Simulation summary

Q: What does r²SCAN+rVV10 give for amorphous (Nb2O5)0.402(TiO2)0.425(La2O3)0.173 (remark: a learned potential made the glass)?
A: The density is 4.84 g/cm³.

Q: What does r²SCAN+rVV10 give for VWS2Se2 [Cm]?
A: The density is 6.710 g/cm³, the mean distance to the nearest neighbour is 2.399 Å, the lattice constant a is 12.51 Å, the lattice constant b is 3.245 Å, the lattice constant c is 5.619 Å and the β of the conventional cell is 97.54 °.